Simulation summary

Q: What does r²SCAN+U give for Ni$_4$O$_9$P$_2$ (P2$_1$/c)?
A: The cell volume V is 627.0 Å³, the number of atoms in the cell is 60 and the volume per atom is 10.45 Å³.

Q: What does r²SCAN+D3(BJ) give for SnTiZnMgO$_6$ (R3)?
A: The cell volume V (hexagonal axes) is 322.3 Å³, the number of atoms in the cell is 30 and the volume per atom is 10.74 Å³.

Task: estimate the r²SCAN+rVV10 result for (NH4)2SrFe(CN)6 (No. 14).
Answer: cell volume V 589.9 Å³, number of formula units Z 2 and volume per atom 12.29 Å³

Task: estimate the SG4 result for Lu$_2$In intermetallic (P6$_3$/mmc).
Answer: cell volume V (6 atoms) 152.6 Å³

Q: What does GFN1-xTB (tight binding) give for β-silicon nitride?
A: The cell volume V is 158.6 Å³, the number of atoms in the cell is 14 and the volume per atom is 11.33 Å³.

Task: estimate the PBEsol result for PtSn4-type Sn$_4$Ir.
Answer: cell volume V (Z = 4) 452.4 Å³

Task: estimate the r2SCAN result for W$_7$Zn intermetallic (Im$\bar{3}$m).
Answer: cell volume V (16 atoms) 250.2 Å³ and volume per atom 15.64 Å³

Q: What does PET-OMAD-S (machine-learned potential) give for hafnium silicon selenide (P4/nmm)?
A: The cell volume V (Z = 2) is 105.6 Å³.

Q: What does PBEsol give for barium cadmium nitride (Ba$_3$CdN) (P6$_3$/mmc)?
A: The cell volume V (10 atoms) is 345.3 Å³.

Q: What does PET-OMat-S (machine-learned potential) give for TaMo$_4$ intermetallic (I4/mmm)?
A: The cell volume V (10 atoms) is 162.2 Å³.

Q: What does PET-OMAD-S (machine-learned potential) give for PbFCl-type SrFCl?
A: The cell volume V is 115.3 Å³, the number of atoms in the cell is 6 and the volume per atom is 19.22 Å³.

Q: What does r2SCAN give for BaAgHg intermetallic (P$\bar{6}$m2)?
A: The cell volume V (Z = 1) is 93.00 Å³.